Computed values

2H-GaP; r²SCAN; conventional cell volume (Z = 2) 81.04 Å³
PtPdSi in I-4m2, No. 119; LDA; conventional cell volume (Z = 2) 89.64 Å³; volume per atom 14.94 Å³
Ba9Ca3La4Sb12 in R3; r²SCAN+rVV10; conventional cell volume (hexagonal axes, 84 atoms) 3096 Å³; volume per atom 36.86 Å³
Ca₂PdPtAu₂Al₄ in Amm2, No. 38; r²SCAN; conventional cell volume (Z = 2) 391.4 Å³; volume per atom 19.57 Å³
SnPb₅S₂Se₄ in C2/m, No. 12; SOGGA; conventional cell volume (24 atoms) 640.9 Å³
HfZr₂Fe₄Co₅ in P1, No. 1; r²SCAN; conventional cell volume 164.4 Å³; number of atoms in the cell 12
Au₃Cu in Imm2, No. 44; GGA-PBEsol; conventional cell volume 126.1 Å³; number of atoms in the cell 8
SrTaNb2O6 in Amm2; GGA-PBE; conventional cell volume 261.1 Å³; number of atoms in the cell 20; volume per atom 13.05 Å³
K₁₀Zn₄Ge₄Se₃S₁₄ in I-4m2, No. 119; HSE; conventional cell volume (140 atoms) 3909 Å³
VCoSi in Pnma, No. 62; GGA-PBEsol; conventional cell volume 140.1 Å³; number of formula units Z 4
PbSeS in Ima2, No. 46; BEEF-vdW; conventional cell volume 320.3 Å³; number of formula units Z 4
K₃PaCl₇ in Cm, No. 8; r²SCAN+rVV10; conventional cell volume (Z = 2) 677.4 Å³; volume per atom 30.79 Å³